Simulation summary

Task: estimate the hybrid DFT (HSE06) result for the (0001) surface of trigonal CsK2Sc(PO4)2 (space group #164) (a half-occupied layer of Cs termination above O, from the bulk band edges).
Answer: surface ionization energy 6.20 eV

Q: What does hybrid DFT (HSE06) give for the (001) surface of tetragonal Zr2Pt2GaBi (space group #122) (a half-occupied layer of Pt termination above Zr2GaBi, from the bulk band edges)?
A: The surface ionization energy is 4.69 eV.

Task: estimate the hybrid DFT (HSE06) result for the (11-2) surface of CaGe(PO4)2 (space group C2/m) (ending in O over O, from the bulk band edges).
Answer: surface ionization energy 9.04 eV

Task: estimate the hybrid DFT (HSE06) result for the (101) surface of tetragonal hafnium titanate (HfTiO4) (space group #119) (O termination above Ti, from the bulk band edges).
Answer: surface ionization energy 8.72 eV

Q: What does r²SCAN+rVV10 give for the (100) surface of cubic OsTeS (space group #198)?
A: The surface ionization energy is 5.02 eV.

Q: What does r²SCAN+rVV10 give for the (110) surface of cubic SrCaAuBi (space group #216) (SrCaAuBi termination above SrCaAuBi, from the bulk band edges)?
A: The surface ionization energy is 3.31 eV.

Task: estimate the hybrid DFT (HSE06) result for the (10-10) surface of hexagonal Mg3MnH7 (space group #194) (Mg2H3 termination above 4 H, from the bulk band edges).
Answer: surface ionization energy 4.36 eV

Q: What does HSE06+D3 give for a 2D slab of monoclinic In4Se3S (space group #10) (thickness of 2 layers)?
A: The surface ionization energy is 6.26 eV.

Task: estimate the DFT (r2SCAN) result for the (001) surface of tetragonal HgAs2 (space group #92).
Answer: surface ionization energy 4.77 eV

Q: What does hybrid DFT (HSE06) give for the (01-12) surface of delafossite AgRhO2 (space group #166) (O termination above AgRh, from the bulk band edges)?
A: The surface ionization energy is 5.72 eV.

Q: What does DFT (r2SCAN) give for the (11-20) surface of InAlAs2 (space group P3m1) (16.6 Å film)?
A: The surface ionization energy is 5.20 eV.

Task: estimate the hybrid DFT (HSE06) result for the (100) surface of orthorhombic BaSm2S4 (space group #62) (Ba termination above S, from the bulk band edges) (remark: 4f levels left out).
Answer: surface ionization energy 4.85 eV